Calculated properties

Task: estimate the r²SCAN result for Fr3La(AsO4)2 [P-3m1].
Answer: ΔE(VB1–VB2) 0.00 eV

Task: estimate the r²SCAN result for Co7Pt [Fm-3m].
Answer: interband contribution to ε_2 at 3 eV 17 and interband contribution to ε_2 at 5 eV 5.1